Formula & Space group & Method & Remark & Mixing energy relative to ZnIn$_2$Se$_4$ and ZnGa$_2$Se$_4$ in the I$\bar{4}$2m structure [meV atom⁻¹] \\
\hline
ZnInGaSe4 & I-4 & HSE06 & doubtful: it includes the strain energy of another functional's geometry & -1.388 \\